Q: What does r2SCAN give for Y2MgC in P63/mmc?
A: The magnetic moment per atom is 0.00 μB/atom.

Q: What does r²SCAN0 give for Be4CoAl in F-43m, cubic?
A: The computed largest energy gap near the Fermi level is 1.507 eV and the computed electronic gap between occupied and empty levels is 1.507 eV.